Calculated properties

Formula & Symmetry & Theory & Result \\
\hline
Sr$_2$CdCl$_6$ & No. 14 & r2SCAN+rVV10 & electrons per atom (filled shells, Cd 4d) 10; band centre from the valence band top (filled shells, Cd 4d) -6.47 eV; electrons per atom (filled shells, Cl 3p) 5.7; band centre from the valence band top (filled shells, Cl 3p) -1.36 eV \\
TlNiTeO$_6$ & No. 102 & r2SCAN+U & electrons per atom (filled shells, Tl 6s) 0.7; band centre from the valence band top (filled shells, Tl 6s) -5.82 eV; electrons per atom (filled shells, Tl 6p) 0.7; band centre from the valence band top (filled shells, Tl 6p) -3.71 eV; electrons per atom (filled shells, Ni 3d) 8.1; band centre from the valence band top (filled shells, Ni 3d) -3.04 eV \\
AgIn17Ga11 & Cm & r2SCAN & electrons per atom (filled shells, Ga 4s) 1.2; band centre from the Fermi level (filled shells, Ga 4s) -5.70 eV; electrons per atom (filled shells, Ga 4p) 2.0; band centre from the Fermi level (filled shells, Ga 4p) -3.66 eV \\
DyAgSi & P-62m & r2SCAN & electrons per atom (filled shells, Dy 5d) 2.2; band centre from the Fermi level (filled shells, Dy 5d) -2.62 eV; electrons per atom (filled shells, Ag 4d) 9.7; band centre from the Fermi level (filled shells, Ag 4d) -5.35 eV; electrons per atom (filled shells, Si 3p) 3.3; band centre from the Fermi level (filled shells, Si 3p) -2.53 eV \\